## C₁₀H₁₀FNO₃S [P1̄]
r²SCAN+rVV10 shifted to the HSE06 gap results
energy at which direct absorption first reaches 1 per micrometre: 2.94 eV
calculated absorption edge offset above Eg: 0.10 eV
energy at which direct absorption first reaches 10 per micrometre: 3.24 eV
direct absorption coefficient at 589 nm: 0.00 per μm
η_max of an ideal 0.5 μm thick solar cell (direct transitions only): 4.9 %

## C₂H₁₄N₂O₁₆P₄Sc₂ [P2/c]
r²SCAN+rVV10 shifted to the HSE06 gap results
energy at which direct absorption first reaches 1 per micrometre: 7.26 eV
calculated absorption edge offset above Eg: 0.05 eV
energy at which direct absorption first reaches 10 per micrometre: 7.48 eV
direct absorption coefficient at 589 nm: 0.00 per μm
η_max of an ideal 0.5 μm thick solar cell (direct transitions only): 0.0 %

## tetragonal sodium metatantalate
r²SCAN shifted to the HSE06 gap results
energy at which direct absorption first reaches 1 per micrometre: 4.58 eV
calculated absorption edge offset above Eg: 0.79 eV
energy at which direct absorption first reaches 10 per micrometre: 4.74 eV
direct absorption coefficient at 589 nm: 0.00 per μm
η_max of an ideal 0.5 μm thick solar cell (direct transitions only): 0.0 %

## (NH₄)₂TiF₅ [Pnma]
r²SCAN+U+rVV10 shifted to the HSE06 gap results
energy at which direct absorption first reaches 1 per micrometre: 3.50 eV
calculated absorption edge offset above Eg: 0.15 eV
energy at which direct absorption first reaches 10 per micrometre: 8.09 eV
direct absorption coefficient at 589 nm: 0.00 per μm
η_max of an ideal 0.5 μm thick solar cell (direct transitions only): 0.6 %

## TlPaCl₅ [C2/c]
r²SCAN+rVV10 shifted to the HSE06 gap results
energy at which direct absorption first reaches 1 per micrometre: 4.44 eV
calculated absorption edge offset above Eg: 1.17 eV
energy at which direct absorption first reaches 10 per micrometre: 6.34 eV
direct absorption coefficient at 589 nm: 0.00 per μm
η_max of an ideal 0.5 μm thick solar cell (direct transitions only): 0.4 %

## Bi₂ScGaO₆ [P2₁/c]
r²SCAN shifted to the HSE06 gap results
energy at which direct absorption first reaches 1 per micrometre: 4.08 eV
calculated absorption edge offset above Eg: 0.16 eV
energy at which direct absorption first reaches 10 per micrometre: 4.35 eV
direct absorption coefficient at 589 nm: 0.00 per μm
η_max of an ideal 0.5 μm thick solar cell (direct transitions only): 0.0 %

## hexagonal lithium cadmium borate
r²SCAN shifted to the HSE06 gap results
energy at which direct absorption first reaches 1 per micrometre: 4.99 eV
calculated absorption edge offset above Eg: 1.10 eV
energy at which direct absorption first reaches 10 per micrometre: 5.98 eV
direct absorption coefficient at 589 nm: 0.00 per μm
η_max of an ideal 0.5 μm thick solar cell (direct transitions only): 0.0 %

## NaBrF₆ [C2/m]
r²SCAN+rVV10 shifted to the HSE06 gap results
energy at which direct absorption first reaches 1 per micrometre: 4.98 eV
calculated absorption edge offset above Eg: 0.00 eV
energy at which direct absorption first reaches 10 per micrometre: 5.00 eV
direct absorption coefficient at 589 nm: 0.00 per μm
η_max of an ideal 0.5 μm thick solar cell (direct transitions only): 0.0 %

## C6H4Br2O [P21/c]
r²SCAN+rVV10 shifted to the HSE06 gap results
energy at which direct absorption first reaches 1 per micrometre: 4.77 eV
calculated absorption edge offset above Eg: 0.15 eV
energy at which direct absorption first reaches 10 per micrometre: 4.86 eV
direct absorption coefficient at 589 nm: 0.00 per μm
η_max of an ideal 0.5 μm thick solar cell (direct transitions only): 0.0 %

## C₃H₆AuIN₂S [P2₁/c]
r²SCAN+rVV10 shifted to the HSE06 gap results
energy at which direct absorption first reaches 1 per micrometre: 3.62 eV
calculated absorption edge offset above Eg: 0.05 eV
energy at which direct absorption first reaches 10 per micrometre: 3.65 eV
direct absorption coefficient at 589 nm: 0.00 per μm
η_max of an ideal 0.5 μm thick solar cell (direct transitions only): 0.8 %

## Li2La2O2TeSe [P4mm]
r²SCAN shifted to the HSE06 gap results
energy at which direct absorption first reaches 1 per micrometre: 3.39 eV
calculated absorption edge offset above Eg: 0.35 eV
energy at which direct absorption first reaches 10 per micrometre: 3.90 eV
direct absorption coefficient at 589 nm: 0.00 per μm
η_max of an ideal 0.5 μm thick solar cell (direct transitions only): 1.9 %

## Ba3SmInS6 [R-3c]
r²SCAN+rVV10 shifted to the HSE06 gap results
remark: 4f levels left out
energy at which direct absorption first reaches 1 per micrometre: 3.57 eV
calculated absorption edge offset above Eg: 0.17 eV
energy at which direct absorption first reaches 10 per micrometre: 3.73 eV
direct absorption coefficient at 589 nm: 0.00 per μm
η_max of an ideal 0.5 μm thick solar cell (direct transitions only): 1.0 %

## Pb2TiO(SeO3)2ClF [P21]
r²SCAN shifted to the HSE06 gap results
energy at which direct absorption first reaches 1 per micrometre: 4.05 eV
calculated absorption edge offset above Eg: 0.31 eV
energy at which direct absorption first reaches 10 per micrometre: 4.76 eV
direct absorption coefficient at 589 nm: 0.00 per μm
η_max of an ideal 0.5 μm thick solar cell (direct transitions only): 0.1 %

## K₃V(O₂)₄ (potassium tetraperoxovanadate(V)) [I4̄2m]
r²SCAN shifted to the HSE06 gap results
energy at which direct absorption first reaches 1 per micrometre: 3.29 eV
calculated absorption edge offset above Eg: 0.23 eV
energy at which direct absorption first reaches 10 per micrometre: 3.57 eV
direct absorption coefficient at 589 nm: 0.00 per μm
η_max of an ideal 0.5 μm thick solar cell (direct transitions only): 1.9 %

## Ca5MnS6 [C2/m]
r²SCAN shifted to the HSE06 gap results
energy at which direct absorption first reaches 1 per micrometre: 4.04 eV
calculated absorption edge offset above Eg: 0.72 eV
energy at which direct absorption first reaches 10 per micrometre: 4.63 eV
direct absorption coefficient at 589 nm: 0.00 per μm
η_max of an ideal 0.5 μm thick solar cell (direct transitions only): 0.4 %

## CaInF₅ [C2/c]
r²SCAN shifted to the HSE06 gap results
energy at which direct absorption first reaches 1 per micrometre: 7.73 eV
calculated absorption edge offset above Eg: 0.36 eV
energy at which direct absorption first reaches 10 per micrometre: 8.32 eV
direct absorption coefficient at 589 nm: 0.00 per μm
η_max of an ideal 0.5 μm thick solar cell (direct transitions only): 0.0 %

## Cs₂Sb₂O₅ [P1]
r²SCAN shifted to the HSE06 gap results
energy at which direct absorption first reaches 1 per micrometre: 4.84 eV
calculated absorption edge offset above Eg: 0.16 eV
energy at which direct absorption first reaches 10 per micrometre: 4.91 eV
direct absorption coefficient at 589 nm: 0.00 per μm
η_max of an ideal 0.5 μm thick solar cell (direct transitions only): 0.0 %

## CsICl₆ [C2/c]
r²SCAN shifted to the HSE06 gap with spin–orbit coupling results
energy at which direct absorption first reaches 1 per micrometre: 2.81 eV
calculated absorption edge offset above Eg: 0.13 eV
energy at which direct absorption first reaches 10 per micrometre: 2.84 eV
direct absorption coefficient at 589 nm: 0.00 per μm
η_max of an ideal 0.5 μm thick solar cell (direct transitions only): 6.6 %

## BaMg2MnH8 [P-3m1]
r²SCAN shifted to the HSE06 gap results
energy at which direct absorption first reaches 1 per micrometre: 3.03 eV
calculated absorption edge offset above Eg: 0.19 eV
energy at which direct absorption first reaches 10 per micrometre: 4.53 eV
direct absorption coefficient at 589 nm: 0.00 per μm
η_max of an ideal 0.5 μm thick solar cell (direct transitions only): 2.9 %

## CaYb(CN₂)Br₂ [Cm]
r²SCAN shifted to the HSE06 gap results
energy at which direct absorption first reaches 1 per micrometre: 3.16 eV
calculated absorption edge offset above Eg: 0.08 eV
energy at which direct absorption first reaches 10 per micrometre: 3.23 eV
direct absorption coefficient at 589 nm: 0.00 per μm
η_max of an ideal 0.5 μm thick solar cell (direct transitions only): 3.0 %

## Pb(SH)Br [C2/m]
r²SCAN+rVV10 shifted to the HSE06 gap results
energy at which direct absorption first reaches 1 per micrometre: 3.10 eV
calculated absorption edge offset above Eg: 0.23 eV
energy at which direct absorption first reaches 10 per micrometre: 3.88 eV
direct absorption coefficient at 589 nm: 0.00 per μm
η_max of an ideal 0.5 μm thick solar cell (direct transitions only): 3.0 %

## C₁₂H₁₀N₂O₅Pb [Cc]
r²SCAN+rVV10 shifted to the HSE06 gap results
energy at which direct absorption first reaches 1 per micrometre: 4.23 eV
calculated absorption edge offset above Eg: 0.08 eV
energy at which direct absorption first reaches 10 per micrometre: 4.93 eV
direct absorption coefficient at 589 nm: 0.00 per μm
η_max of an ideal 0.5 μm thick solar cell (direct transitions only): 0.0 %

## Cs₃KMn₂Br₈ [P3̄m1]
r²SCAN+U+rVV10 shifted to the HSE06 gap results
energy at which direct absorption first reaches 1 per micrometre: 4.98 eV
calculated absorption edge offset above Eg: 0.14 eV
energy at which direct absorption first reaches 10 per micrometre: 5.91 eV
direct absorption coefficient at 589 nm: 0.00 per μm
η_max of an ideal 0.5 μm thick solar cell (direct transitions only): 0.0 %

## Cs₂HgBr₂F₂ [I4/mmm]
r²SCAN+rVV10 shifted to the HSE06 gap results
energy at which direct absorption first reaches 1 per micrometre: 4.16 eV
calculated absorption edge offset above Eg: 0.78 eV
energy at which direct absorption first reaches 10 per micrometre: 4.64 eV
direct absorption coefficient at 589 nm: 0.00 per μm
η_max of an ideal 0.5 μm thick solar cell (direct transitions only): 0.0 %